First-principles data

formula  symmetry  theory  result
NbFeSb  F-43m  DFT (r2SCAN)  cell volume (12 atoms) 207.9 Å³; volume per atom 17.32 Å³
trigonal PbSi3O8  P3221, No. 154  DFT (r2SCAN)  cell volume 502.9 Å³; number of formula units Z 3